| Formula | Symmetry | Functional | Result |
|---|---|---|---|
| HgZnTe2 | Pmn21 | r2SCAN+rVV10 and r2SCAN | mean electronic permittivity 9.89 |
| CaZn2O3 | I-4m2, #119 | HSE06@PBE | calculated band gap 3.17 eV |
| EuZn2Si2 | I4/mmm, #139 | r²SCAN | permittivity at 633 nm (ε1) 9.9; permittivity at 633 nm (ε2) 22 |
| Ir3Cu | R-3m | r²SCAN | superconducting temperature at other mu star (0.10) 0.12 K; superconducting temperature at other mu star (0.16) 0.00 K |